Simulation summary

At the MACE-MPA-0 (machine-learned potential) level, hexagonal lanthana shows a unit-cell volume (Z = 1) of 82.56 Å³ and a volume per atom of 16.51 Å³.
According to r²SCAN, HfAs2O7 [C2/c] has a unit-cell volume of 561.6 Å³ and a number of atoms in the cell of 40.
According to r²SCAN, monoclinic TiNb2Os3 [No. 10] has a unit-cell volume (Z = 2) of 186.8 Å³.
At the rev-vdW-DF2 level, orthorhombic SmAlO3 (samarium aluminate) [No. 62] shows a unit-cell volume of 211.0 Å³ and a number of atoms in the cell of 20.
According to r²SCAN, tetragonal MnPdHg8 [No. 107] has a unit-cell volume (Z = 4) of 975.2 Å³.
At the PBE+U level, tetragonal K3VF7 [No. 127] shows a unit-cell volume of 372.5 Å³ and a number of atoms in the cell of 22.
At the GFN1-xTB (tight binding) level, tetragonal HfGeSi4N8 [No. 82] shows a unit-cell volume of 316.6 Å³ and a number of atoms in the cell of 28.
According to GGA-PBE, rhombohedral GeSi4C4Sn [No. 160] has a unit-cell volume (hexagonal axes) of 400.1 Å³ and a number of formula units Z of 3.
According to GGA-PBEsol, triclinic Ba2HfBiO6 [No. 2] has a unit-cell volume (Z = 1) of 153.3 Å³ and a volume per atom of 15.33 Å³.
At the r2SCAN+rVV10 level, orthorhombic Sc3Cu4Si4 [No. 71] shows a unit-cell volume (22 atoms) of 325.6 Å³.
At the GGA-PBEsol level, tetragonal BeZn2CdS4 [No. 111] shows a unit-cell volume (Z = 1) of 152.5 Å³.
According to r²SCAN, B6P [R-3m] has a unit-cell volume (hexagonal axes) of 366.2 Å³ and a number of atoms in the cell of 42.
At the r2SCAN+U+rVV10 level, monoclinic K2VCl4F2 [No. 12] shows a unit-cell volume (18 atoms) of 399.8 Å³.
At the LDA level, Pb2CdCl6 [P-31m] shows a unit-cell volume (Z = 1) of 233.8 Å³.
At the r2SCAN+rVV10 level, trigonal ZnRe2O8 (zinc perrhenate) [No. 164] shows a unit-cell volume of 169.7 Å³ and a number of formula units Z of 1.
At the GGA-PBEsol level, beta-tin Ge [I41/amd] shows a unit-cell volume of 73.35 Å³ and a number of atoms in the cell of 4.